Simulation summary

1. neptunium(III) sulfide (Np2S3) (Pnma): DFT-r2SCAN N(EF) with SOC 0.19 per eV per atom
2. HfCrB4 (Pbam): DFT-r2SCAN N(EF) with SOC 0.26 per eV per atom, cohesive energy per atom with spin-orbit coupling (SOC) 6.40 eV per atom
3. Ta2NbTe6 (C2/m): r2SCAN+rVV10 N(EF) with SOC 0.35 per eV per atom
4. RhPdPt2 (R-3m): DFT-r2SCAN N(EF) with SOC 1.22 per eV per atom
5. Sr2Pt4Sn3As (P-4m2): DFT-r2SCAN N(EF) with SOC 0.44 per eV per atom
6. Y10SiSb5 (Pmc21): r2SCAN+rVV10 N(EF) with SOC 0.68 per eV per atom
7. Pd2Pt4Au (C2/m): DFT-r2SCAN N(EF) with SOC 1.37 per eV per atom
8. Tb2Tl (Pmmn): DFT-r2SCAN (remark: 4f levels left out) N(EF) with SOC 0.48 per eV per atom